Calculated properties

At the HSE06 hybrid DFT level, dysprosium(III) iodide (C2/m) (remark: 4f levels left out) shows a calculated VBM–CBM gap of 3.53 eV.
At the r2SCAN+U level, Mn2Al4Si5O18 (Cccm) shows a net magnetic moment μ of 0.00 μ_B/atom.
At the HSE06 + spin-orbit coupling level, BeCu₂GeS₄ (I-42m) shows an intrinsic Seebeck coefficient at 900 K with DOS scattering of -531 uV/K.
At the r2SCAN+rVV10, corrected for spin-orbit coupling level, MgO₅Te₂ (Pbcn) shows an E_f of -1.64 eV atom⁻¹.